[r2SCAN+rVV10 with HSE06 band edges] β-GeS2 (P21/c), P on S's site, site 4e at 0.07 0.17 0.6: zero-phonon line for hole capture in charge state -1 = 1.94 eV, Franck–Condon shift for hole capture at charge -1 = 0.35 eV, average phonon energy ⟨ħω⟩ for hole trapping at a defect of charge -1 = 37 meV, lower-bound Huang-Rhys factor for capture of a hole by the defect with charge -1 = 9.6, classical barrier for nonradiative hole capture in charge state -1 = 1.80 eV, vertical emission energy for radiative hole capture by the -1 state = 1.59 eV
[r2SCAN with HSE06 band edges] alpha-quartz GeO2 (P3121), As on Ge's site: zero-phonon line for hole capture in charge state -1 = 3.84 eV, Franck–Condon shift for hole capture at charge -1 = 2.20 eV, vertical emission energy for radiative hole capture by the -1 state = 1.64 eV, PL FWHM (300 K, hole capture, initial charge -1) = 0.84 eV
[r2SCAN with HSE06 band edges] SrTiO3 (Imma), Ni on Ti's site (remark: further charges may be stable; By its imaginary polar vibration the perfect crystal would distort at 0 K, and these numbers are for the undistorted form): zero-phonon transition energy for electron capture by the q = 0 defect = 1.90 eV, reorganisation energy λ for electron capture by a centre of charge 0 = 0.94 eV, avg. phonon energy (e⁻ capture at q = 0) = 77 meV, Huang–Rhys factor S (lower bound, electron capture, q = 0) = 12.1, emission peak energy for radiative electron capture in charge state 0 = 0.97 eV
[r2SCAN+rVV10 with HSE06 band edges] 2H-MoS2 (P63/mmc), Fe on Mo's site: zero-phonon line for hole capture in charge state -1 = 0.74 eV, Franck–Condon shift for hole capture at charge -1 = 0.05 eV, vertical emission energy for radiative hole capture by the -1 state = 0.69 eV, PL FWHM (300 K, hole capture, initial charge -1) = 0.12 eV
[r2SCAN with HSE06 band edges] pyrite-type PtP2 (Pa-3), O on P's site (remark: further charges may be stable): zero-phonon line for hole capture in charge state 0 = 0.86 eV, Franck–Condon shift for hole capture at charge 0 = 0.05 eV, vertical emission energy for radiative hole capture by the 0 state = 0.81 eV, PL FWHM (300 K, hole capture, initial charge 0) = 0.12 eV
[r2SCAN+rVV10 with HSE06 band edges] monoclinic RbTi2Br9 (#13), Br vacancy, on the 4g position, fractional coordinates 0.29, 0.4, 0.45 (remark: further charges may be stable): zero-phonon line for hole capture in charge state 0 = 1.67 eV, Franck–Condon shift for hole capture at charge 0 = 0.49 eV, average phonon energy ⟨ħω⟩ for hole trapping at a defect of charge 0 = 32 meV, lower-bound Huang-Rhys factor for capture of a hole by the defect with charge 0 = 15.3, classical barrier for nonradiative hole capture in charge state 0 = 0.71 eV, vertical emission energy for radiative hole capture by the 0 state = 1.18 eV
[r2SCAN+rVV10 with HSE06 band edges] tetragonal InAsS4 (#82), As vacancy (remark: further charges may be stable): zero-phonon transition energy for electron capture by the q = 0 defect = 1.52 eV, reorganisation energy λ for electron capture by a centre of charge 0 = 0.65 eV, avg. phonon energy (e⁻ capture at q = 0) = 31 meV, Huang–Rhys factor S (lower bound, electron capture, q = 0) = 21.3, classical electron capture barrier for charge state 0 = 0.30 eV, emission peak energy for radiative electron capture in charge state 0 = 0.88 eV
[r2SCAN with HSE06 band edges] SrZrF6 (Cmme), F vacancy, site 16o at 0.19 0.13 0.74: zero-phonon line for hole capture in charge state 0 = 6.30 eV, Franck–Condon shift for hole capture at charge 0 = 1.60 eV, average phonon energy ⟨ħω⟩ for hole trapping at a defect of charge 0 = 55 meV, lower-bound Huang-Rhys factor for capture of a hole by the defect with charge 0 = 29.1, classical barrier for nonradiative hole capture in charge state 0 = 3.46 eV, vertical emission energy for radiative hole capture by the 0 state = 4.70 eV
[r2SCAN with HSE06 band edges] Ca2B6O11 (P21/c), interstitial O (remark: further charges may be stable): zero-phonon transition energy for electron capture by the q = -1 defect = 3.93 eV, reorganisation energy λ for electron capture by a centre of charge -1 = 1.96 eV, avg. phonon energy (e⁻ capture at q = -1) = 90 meV, classical electron capture barrier for charge state -1 = 0.49 eV, emission peak energy for radiative electron capture in charge state -1 = 1.97 eV, luminescence band width at room temperature for capture of an electron by the defect with charge -1 = 1.02 eV
[r2SCAN+rVV10 with HSE06 band edges] orthorhombic HgZn3Te4 (#31), interstitial H: zero-phonon line for hole capture in charge state 0 = 1.29 eV, Franck–Condon shift for hole capture at charge 0 = 0.63 eV, average phonon energy ⟨ħω⟩ for hole trapping at a defect of charge 0 = 137 meV, classical barrier for nonradiative hole capture in charge state 0 = 0.18 eV
[r2SCAN with HSE06 band edges] Ti2RhIrAs2 (Pm), C on As's site, site 1b at 0.12 0.5 0.88 (remark: further charges may be stable): zero-phonon transition energy for electron capture by the q = 0 defect = 1.41 eV, reorganisation energy λ for electron capture by a centre of charge 0 = 0.41 eV, avg. phonon energy (e⁻ capture at q = 0) = 23 meV, Huang–Rhys factor S (lower bound, electron capture, q = 0) = 18.3, classical electron capture barrier for charge state 0 = 0.60 eV, emission peak energy for radiative electron capture in charge state 0 = 1.00 eV
[r2SCAN with HSE06 band edges] monoclinic Ba2SrWO6 (#12), F substituting for O, site multiplicity 4, Wyckoff letter i, coordinates 0.28, 0, 0.21 (remark: further charges may be stable): zero-phonon line for hole capture in charge state 0 = 3.75 eV, Franck–Condon shift for hole capture at charge 0 = 0.95 eV, average phonon energy ⟨ħω⟩ for hole trapping at a defect of charge 0 = 81 meV, lower-bound Huang-Rhys factor for capture of a hole by the defect with charge 0 = 11.8, classical barrier for nonradiative hole capture in charge state 0 = 2.07 eV, vertical emission energy for radiative hole capture by the 0 state = 2.80 eV
[r2SCAN+rVV10 with HSE06 band edges] 2H-WSe2 (P63/mmc), Sb on W's site: zero-phonon transition energy for electron capture by the q = 0 defect = 0.98 eV, reorganisation energy λ for electron capture by a centre of charge 0 = 0.04 eV, emission peak energy for radiative electron capture in charge state 0 = 0.94 eV, luminescence band width at room temperature for capture of an electron by the defect with charge 0 = 0.11 eV
[r2SCAN with HSE06 band edges] triclinic La4Bi2O9 (#1), Cl substituting for O, at (0.17, 0.6, 0.58), Wyckoff 1a: zero-phonon line for hole capture in charge state -1 = 1.98 eV, Franck–Condon shift for hole capture at charge -1 = 0.69 eV, average phonon energy ⟨ħω⟩ for hole trapping at a defect of charge -1 = 46 meV, lower-bound Huang-Rhys factor for capture of a hole by the defect with charge -1 = 15.0, classical barrier for nonradiative hole capture in charge state -1 = 0.60 eV, vertical emission energy for radiative hole capture by the -1 state = 1.29 eV
[r2SCAN+rVV10 with HSE06 band edges] trigonal Cd2SeS (#156), native S interstitial: zero-phonon transition energy for electron capture by the q = +1 defect = 1.47 eV, reorganisation energy λ for electron capture by a centre of charge +1 = 0.35 eV, avg. phonon energy (e⁻ capture at q = +1) = 32 meV, Huang–Rhys factor S (lower bound, electron capture, q = +1) = 11.1, classical electron capture barrier for charge state +1 = 0.88 eV, emission peak energy for radiative electron capture in charge state +1 = 1.11 eV
[r2SCAN with HSE06 band edges] CaBi2Ta2O9 (Cmc21), Ca vacancy: zero-phonon transition energy for electron capture by the q = -1 defect = 3.40 eV, reorganisation energy λ for electron capture by a centre of charge -1 = 1.28 eV, avg. phonon energy (e⁻ capture at q = -1) = 53 meV, Huang–Rhys factor S (lower bound, electron capture, q = -1) = 24.0, classical electron capture barrier for charge state -1 = 0.88 eV, emission peak energy for radiative electron capture in charge state -1 = 2.12 eV
[r2SCAN with HSE06 band edges] triclinic Ag6Mo10O33 (#2), native Ag interstitial (remark: further charges may be stable): zero-phonon line for hole capture in charge state 0 = 2.42 eV, Franck–Condon shift for hole capture at charge 0 = 0.51 eV, average phonon energy ⟨ħω⟩ for hole trapping at a defect of charge 0 = 79 meV, classical barrier for nonradiative hole capture in charge state 0 = 1.79 eV, vertical emission energy for radiative hole capture by the 0 state = 1.91 eV, PL FWHM (300 K, hole capture, initial charge 0) = 0.49 eV
[r2SCAN with HSE06 band edges] Mg2VN3 (Cmc21), Al on Mg's site: zero-phonon line for hole capture in charge state 0 = 2.48 eV, Franck–Condon shift for hole capture at charge 0 = 0.23 eV, average phonon energy ⟨ħω⟩ for hole trapping at a defect of charge 0 = 93 meV, vertical emission energy for radiative hole capture by the 0 state = 2.25 eV
[r2SCAN+rVV10 with HSE06 band edges] cubic Cd4TeSe3 (#215), Se vacancy (remark: further charges may be stable): zero-phonon transition energy for electron capture by the q = +1 defect = 0.87 eV, avg. phonon energy (e⁻ capture at q = +1) = 13 meV, classical electron capture barrier for charge state +1 = 0.01 eV
[r2SCAN with HSE06 band edges] hexagonal AgCuGa2O4 (#187), native O interstitial: zero-phonon transition energy for electron capture by the q = +1 defect = 0.92 eV, reorganisation energy λ for electron capture by a centre of charge +1 = 0.27 eV, avg. phonon energy (e⁻ capture at q = +1) = 77 meV, Huang–Rhys factor S (lower bound, electron capture, q = +1) = 3.5, classical electron capture barrier for charge state +1 = 0.39 eV, emission peak energy for radiative electron capture in charge state +1 = 0.65 eV
[r2SCAN with HSE06 band edges] monoclinic ZrO2, interstitial Al (remark: further charges may be stable): zero-phonon line for hole capture in charge state +2 = 4.19 eV, Franck–Condon shift for hole capture at charge +2 = 0.93 eV, average phonon energy ⟨ħω⟩ for hole trapping at a defect of charge +2 = 75 meV, lower-bound Huang-Rhys factor for capture of a hole by the defect with charge +2 = 12.4, classical barrier for nonradiative hole capture in charge state +2 = 2.88 eV, vertical emission energy for radiative hole capture by the +2 state = 3.26 eV
[r2SCAN with HSE06 band edges] zinc-blende GaP, antisite P on the Ga sublattice: zero-phonon line for hole capture in charge state 0 = 1.29 eV, Franck–Condon shift for hole capture at charge 0 = 0.26 eV, average phonon energy ⟨ħω⟩ for hole trapping at a defect of charge 0 = 34 meV, lower-bound Huang-Rhys factor for capture of a hole by the defect with charge 0 = 7.8, classical barrier for nonradiative hole capture in charge state 0 = 1.00 eV, vertical emission energy for radiative hole capture by the 0 state = 1.03 eV
[hybrid DFT (HSE06)] 6H-ZnS, native Zn interstitial (remark: further charges may be stable): zero-phonon line for hole capture in charge state +1 = 2.33 eV, Franck–Condon shift for hole capture at charge +1 = 0.85 eV, vertical emission energy for radiative hole capture by the +1 state = 1.48 eV, PL FWHM (300 K, hole capture, initial charge +1) = 0.52 eV
[r2SCAN with HSE06 band edges] YB3O6 (Ibam), Mg on Y's site (remark: further charges may be stable): zero-phonon transition energy for electron capture by the q = 0 defect = 5.56 eV, reorganisation energy λ for electron capture by a centre of charge 0 = 1.48 eV, avg. phonon energy (e⁻ capture at q = 0) = 96 meV, classical electron capture barrier for charge state 0 = 2.82 eV, emission peak energy for radiative electron capture in charge state 0 = 4.08 eV, luminescence band width at room temperature for capture of an electron by the defect with charge 0 = 0.91 eV
[r2SCAN+rVV10 with HSE06 band edges] Sr3Al2As4 (C2/c), As on Al's site: zero-phonon line for hole capture in charge state -1 = 1.29 eV, Franck–Condon shift for hole capture at charge -1 = 0.50 eV, average phonon energy ⟨ħω⟩ for hole trapping at a defect of charge -1 = 19 meV, lower-bound Huang-Rhys factor for capture of a hole by the defect with charge -1 = 27.0, classical barrier for nonradiative hole capture in charge state -1 = 0.31 eV, vertical emission energy for radiative hole capture by the -1 state = 0.79 eV
[r2SCAN with HSE06 band edges] AgCd2AlO4 (I-42m), Ag vacancy (remark: further charges may be stable): zero-phonon transition energy for electron capture by the q = 0 defect = 0.43 eV, reorganisation energy λ for electron capture by a centre of charge 0 = 0.54 eV, avg. phonon energy (e⁻ capture at q = 0) = 48 meV, Huang–Rhys factor S (lower bound, electron capture, q = 0) = 11.4, classical electron capture barrier for charge state 0 = 0.01 eV
[r2SCAN with HSE06 band edges] rhombohedral Ba3Al(BO3)3 (#148), Be substituting for B: zero-phonon transition energy for electron capture by the q = 0 defect = 4.93 eV, reorganisation energy λ for electron capture by a centre of charge 0 = 1.38 eV, avg. phonon energy (e⁻ capture at q = 0) = 67 meV, Huang–Rhys factor S (lower bound, electron capture, q = 0) = 20.5, classical electron capture barrier for charge state 0 = 2.30 eV, emission peak energy for radiative electron capture in charge state 0 = 3.56 eV
[r2SCAN with HSE06 band edges] cubic MgZn3Se4 (#215), Li substituting for Mg (remark: further charges may be stable): zero-phonon transition energy for electron capture by the q = 0 defect = 2.20 eV, reorganisation energy λ for electron capture by a centre of charge 0 = 0.44 eV, avg. phonon energy (e⁻ capture at q = 0) = 25 meV, Huang–Rhys factor S (lower bound, electron capture, q = 0) = 17.4, classical electron capture barrier for charge state 0 = 1.76 eV, emission peak energy for radiative electron capture in charge state 0 = 1.76 eV
[r2SCAN with HSE06 band edges] orthorhombic CsTaB2O6 (#31), native Cs interstitial (remark: further charges may be stable): zero-phonon line for hole capture in charge state 0 = 4.48 eV, Franck–Condon shift for hole capture at charge 0 = 0.60 eV, average phonon energy ⟨ħω⟩ for hole trapping at a defect of charge 0 = 110 meV, classical barrier for nonradiative hole capture in charge state 0 = 6.34 eV, vertical emission energy for radiative hole capture by the 0 state = 3.89 eV, PL FWHM (300 K, hole capture, initial charge 0) = 0.61 eV
[hybrid DFT (HSE06)] zinc-blende CdS, interstitial W (remark: further charges may be stable): zero-phonon transition energy for electron capture by the q = +4 defect = 1.19 eV, reorganisation energy λ for electron capture by a centre of charge +4 = 0.39 eV, avg. phonon energy (e⁻ capture at q = +4) = 27 meV, Huang–Rhys factor S (lower bound, electron capture, q = +4) = 14.7, classical electron capture barrier for charge state +4 = 0.40 eV, emission peak energy for radiative electron capture in charge state +4 = 0.80 eV
[r2SCAN with HSE06 band edges] orthorhombic Ra2B5O9I (#34), antisite I on the O sublattice, Wyckoff position 4c at (0.06, 0.28, 0.42): zero-phonon line for hole capture in charge state 0 = 3.96 eV, Franck–Condon shift for hole capture at charge 0 = 1.82 eV, average phonon energy ⟨ħω⟩ for hole trapping at a defect of charge 0 = 73 meV, classical barrier for nonradiative hole capture in charge state 0 = 0.63 eV, vertical emission energy for radiative hole capture by the 0 state = 2.14 eV, PL FWHM (300 K, hole capture, initial charge 0) = 0.91 eV
[r2SCAN with HSE06 band edges] Y2MoO3(SeO3)3 (P-1), N on O's site, site 2i at 0.08 0.6 0.38: zero-phonon transition energy for electron capture by the q = 0 defect = 2.23 eV, reorganisation energy λ for electron capture by a centre of charge 0 = 0.96 eV, avg. phonon energy (e⁻ capture at q = 0) = 59 meV, Huang–Rhys factor S (lower bound, electron capture, q = 0) = 16.4, classical electron capture barrier for charge state 0 = 0.42 eV, emission peak energy for radiative electron capture in charge state 0 = 1.28 eV